First-principles data

[r2SCAN+U, at the ground state's structure] Lu3Al5O12 in Ia-3d: estimated energy of the trivalent cerium 5d state below the bottom of the conduction band = 0.90 eV